Within r2SCAN, NaSrSb [P-62m] (remark: doubtful: it includes the strain energy of another functional's geometry) is found to have a formation energy from the elements of -1.0 eV atom⁻¹.

Within r2SCAN, orthorhombic sodium palladium arsenide NaPdAs [Cmcm] is found to have a volume of 19 Å³/atom.